Task: estimate the r²SCAN+rVV10 result for Rb2SrPuBr8 (space group P2/m).
Answer: unit cell volume (12 atoms) 474.4 Å³

Q: What does r²SCAN+rVV10 give for SmAgUO5 (space group P21/c)?
A: The volume of the unit cell is 922.2 Å³ and the number of formula units Z is 8.

Q: What does r²SCAN give for boron subphosphide (space group #166)?
A: The unit-cell volume (hexagonal axes, 42 atoms) is 366.2 Å³.

Q: What does r²SCAN+rVV10 give for Na₂TlHoI₆ (space group #146)?
A: The unit cell volume (hexagonal axes, 30 atoms) is 1196 Å³ and the volume per atom is 39.85 Å³.

Q: What does HSE03 give for Rb₃AgI₂ (space group #71)?
A: The unit cell volume is 621.8 Å³ and the number of formula units Z is 2.

Q: What does SOGGA give for TiW (space group #74)?
A: The cell volume V is 125.5 Å³, the number of atoms in the cell is 8 and the volume per atom is 15.68 Å³.

Task: estimate the PBE+U result for KLi₇Ni₂O₆ (space group #12).
Answer: volume of the conventional unit cell 361.6 Å³ and number of formula units Z 2

Q: What does r²SCAN+U give for InVO(PO4) (space group P-1)?
A: The unit cell volume is 186.4 Å³, the number of formula units Z is 2 and the volume per atom is 11.65 Å³.

Q: What does r²SCAN give for TiTc2Sb (space group Fm-3m)?
A: The conventional cell volume (16 atoms) is 249.9 Å³ and the volume per atom is 15.62 Å³.

Q: What does HSE give for CsCl-type cesium auride?
A: The volume of the conventional unit cell (Z = 1) is 84.14 Å³.

Task: estimate the r²SCAN result for NbAu₃ (space group #123).
Answer: cell volume V 69.96 Å³ and number of formula units Z 1

Q: What does r²SCAN give for Cs₂Pt₄Zn₃ (space group #72)?
A: The conventional cell volume (36 atoms) is 865.1 Å³ and the volume per atom is 24.03 Å³.

Q: What does PET-MAD-S 1.6 (machine-learned potential) give for Ba₄AsTe₂I (space group #139)?
A: The volume of the conventional unit cell (16 atoms) is 682.5 Å³ and the volume per atom is 42.66 Å³.

Q: What does PET-MAD-S 1.6 (machine-learned potential) give for lanthanum fluoride (space group #194)?
A: The volume of the conventional unit cell is 110.0 Å³ and the number of atoms in the cell is 8.

Q: What does r²SCAN+U give for calcium ferrate(IV) (space group #167)?
A: The volume of the unit cell (hexagonal axes, 30 atoms) is 321.6 Å³ and the volume per atom is 10.72 Å³.

Q: What does r²SCAN give for ThCr₂B₆ (space group #71)?
A: The volume of the conventional unit cell is 169.7 Å³, the number of formula units Z is 2 and the volume per atom is 9.430 Å³.

Q: What does HSE give for Bi(SO₄)F (space group #20)?
A: The conventional cell volume (28 atoms) is 429.0 Å³.

Task: estimate the r²SCAN result for alpha-Ta₃Ge.
Answer: conventional cell volume (32 atoms) 553.0 Å³

Q: What does HSE give for Sr₃In₂As₄ (space group #12)?
A: The cell volume V is 556.9 Å³, the number of formula units Z is 2 and the volume per atom is 30.94 Å³.

Q: What does GGA-PBEsol give for Ag2HgSiTe4 (space group Pmn21)?
A: The volume of the conventional unit cell (Z = 2) is 488.1 Å³.

Q: What does GGA-PBE give for zinc germanium nitride (space group #166)?
A: The unit cell volume (hexagonal axes) is 118.4 Å³ and the number of formula units Z is 3.

Task: estimate the MACE-MPA-0 (machine-learned potential) result for La₂Ti₃MnB₄ (space group #21).
Answer: unit cell volume 314.0 Å³, number of formula units Z 2 and volume per atom 15.70 Å³

Task: estimate the GGA-PBE result for body-centered tetragonal zinc oxide.
Answer: unit-cell volume (8 atoms) 103.9 Å³

Q: What does GGA-PBE give for η-AuSn₄ (space group #68)?
A: The cell volume (20 atoms) is 527.2 Å³ and the volume per atom is 26.36 Å³.

Task: estimate the r²SCAN+rVV10 result for InAlBi2 (space group P2/m).
Answer: unit-cell volume 268.3 Å³ and number of atoms in the cell 8

Task: estimate the rigid-ion Morse (force field) result for Ba3CaO4 (space group Cmmm).
Answer: volume of the unit cell 301.3 Å³, number of formula units Z 2 and volume per atom 18.83 Å³

Task: estimate the r²SCAN result for HfHg (space group #123).
Answer: unit-cell volume (2 atoms) 41.38 Å³

Q: What does GGA-PBEsol give for LaZn₂ (space group #74)?
A: The volume of the conventional unit cell (12 atoms) is 253.7 Å³.

Q: What does r²SCAN give for VRhIrZn (space group #25)?
A: The unit cell volume (8 atoms) is 108.3 Å³.

Task: estimate the r²SCAN result for CeCoGeH (space group #129).
Answer: volume of the conventional unit cell (8 atoms) 117.3 Å³

Q: What does r²SCAN+rVV10 give for In2GaB6 (space group R-3m)?
A: The volume of the conventional unit cell (hexagonal axes) is 294.0 Å³ and the number of formula units Z is 3.

Q: What does r²SCAN give for MgLaPd₄In₂ (space group #166)?
A: The cell volume (hexagonal axes, Z = 3) is 469.9 Å³.